barium nitride hydride (Ba₂NH) (P-3m1, trigonal) was studied in PBEsol, where its unit cell volume equals 87.47 Å³, its number of atoms in the cell equals 4 and its volume per atom equals 21.87 Å³.
Ta₂NbC₃ (P-3m1, trigonal) was studied in SevenNet-0 (machine-learned potential), where its unit cell volume (6 atoms) equals 67.95 Å³ and its volume per atom equals 11.33 Å³.
NaPtH₃ (Pm-3m, cubic) was studied in PBEsol, where its unit cell volume (5 atoms) equals 46.40 Å³.
AuMgBi (P3m1) was studied in PET-OMat-S (machine-learned potential), where its unit cell volume equals 73.53 Å³ and its number of formula units Z equals 1.
Hf₂Nb₅ (R-3m, rhombohedral) was studied in r2SCAN, where its unit cell volume (hexagonal axes, 21 atoms) equals 400.3 Å³.
Within SevenNet-l3i5 (machine-learned potential), B1 lead selenide is found to have a unit cell volume of 240.7 Å³ and a number of atoms in the cell of 8.
Within PBEsol, InSnBr₃ (R-3, rhombohedral) is found to have a unit cell volume (hexagonal axes, Z = 6) of 1103 Å³.
Within r2SCAN, Gd4Ti3O12 (P-1) is found to have a unit cell volume of 438.1 Å³ and a number of formula units Z of 2.
Pd₃In (Pm-3m, cubic) was studied in r2SCAN+rVV10, where its unit cell volume (Z = 1) equals 63.51 Å³.
Yb2Co2SiC (Immm) was studied in r2SCAN, where its unit cell volume (12 atoms) equals 194.8 Å³.
Within PBEsol, CoRh₆Pt (P4/mmm, tetragonal) is found to have a unit cell volume of 107.0 Å³, a number of atoms in the cell of 8 and a volume per atom of 13.38 Å³.
HgMg₃S₂Se₂ (P3m1, trigonal) was studied in SevenNet-0 (machine-learned potential), where its unit cell volume equals 208.5 Å³, its number of atoms in the cell equals 8 and its volume per atom equals 26.07 Å³.
Within PBE0, beryllium hexaaluminate (BeAl₆O₁₀) (P2₁/c, monoclinic) is found to have a unit cell volume of 1174 Å³ and a number of atoms in the cell of 136.
CrTc₂O₈ (C2/m, monoclinic) was studied in r2SCAN+rVV10, where its unit cell volume (22 atoms) equals 294.8 Å³ and its volume per atom equals 13.40 Å³.
Within HSEsol, Ba₃Ge₄Te (I4/mcm, tetragonal) is found to have a unit cell volume of 1037 Å³ and a number of atoms in the cell of 32.
Within r2SCANh, Ga₄SnS₇ (Pc, monoclinic) is found to have a unit cell volume of 561.6 Å³, a number of formula units Z of 2 and a volume per atom of 23.40 Å³.